Calculated properties

Zn2GaTaN4 in Pmn21, no. 31 by r²SCAN → unit cell volume 195.5 Å³, number of formula units Z 2, volume per atom 12.22 Å³
sphalerite (zinc monosulfide) by r2SCAN+D3(BJ) → cell volume (8 atoms) 153.9 Å³
In2Au4SbBi in Cccm, no. 66 by PBEsol → unit cell volume (32 atoms) 736.1 Å³, volume per atom 23.00 Å³
Sr3BiS4 in I4/mmm, no. 139 by MACE-MPA-0 (machine-learned potential) → unit-cell volume (Z = 2) 431.9 Å³, volume per atom 27.00 Å³
LiGa2 in P63/mmc by r²SCAN → volume of the conventional unit cell 102.2 Å³, number of formula units Z 2
ZrAuCu in I4mm, no. 107 by PBEsol → unit cell volume (6 atoms) 100.0 Å³
caesium metaphosphate (CsPO3) in P21/c, no. 14 by r2SCAN+rVV10 → volume of the conventional unit cell (Z = 4) 382.0 Å³, volume per atom 19.10 Å³
CaBiO2Cl in P21/m, no. 11 by r2SCAN+U → unit cell volume (Z = 2) 198.2 Å³
CdInSbS in R3m, no. 160 by BEEF-vdW → unit cell volume (hexagonal axes) 386.7 Å³, number of atoms in the cell 12, volume per atom 32.22 Å³
La2Sn2S3OCl2 in Pm, no. 6 by MACE-MPA-0 (machine-learned potential) → unit cell volume (10 atoms) 310.6 Å³
Ge2Bi2S5 in Cm, no. 8 by LDA → unit-cell volume 422.0 Å³, number of atoms in the cell 18, volume per atom 23.44 Å³
CaCdZn2 in P21/m, no. 11 by r²SCAN → unit cell volume (8 atoms) 167.3 Å³, volume per atom 20.91 Å³
Ag3AuCu2Ga4 in Amm2, no. 38 by PET-OMat-S (machine-learned potential) → cell volume V (Z = 2) 327.4 Å³
ScPtZn2 in Pmmn, no. 59 by r²SCAN → cell volume 124.6 Å³, number of atoms in the cell 8, volume per atom 15.58 Å³
Zn2Te2O7 in P1, no. 1 by r²SCAN → conventional cell volume 295.0 Å³, number of atoms in the cell 22
Al3SbTe2 in Immm, no. 71 by PBEsol → cell volume 284.9 Å³, number of atoms in the cell 12
germanium(IV) oxide (GeO2) in Pna21, no. 33 by r²SCAN (remark: doubtful: two programs disagree under PBEsol) → cell volume (12 atoms) 185.0 Å³
Y16CuW7O48 in P1, no. 1 by r²SCAN → unit cell volume 931.0 Å³, number of formula units Z 1
Zr4FeCo in I422, no. 97 by PBEsol → unit cell volume 214.6 Å³, number of atoms in the cell 12
Ag3Mo in Fm-3m by r²SCAN (remark: not the ground state; doubtful: the cell isn't fully relaxed) → conventional cell volume 286.0 Å³, number of atoms in the cell 16
L11 NiCu by PBEsol → unit cell volume (hexagonal axes, Z = 3) 64.43 Å³
sodium orthotitanate (Na4TiO4) in P-1, no. 2 by r2SCANh → volume of the conventional unit cell (Z = 2) 248.8 Å³
CaLaSn in I4/mmm, no. 139 by r²SCAN → cell volume V (12 atoms) 400.9 Å³
Cs2CoTi2O6 in C2221, no. 20 by PBE+U → unit cell volume 859.3 Å³, number of formula units Z 4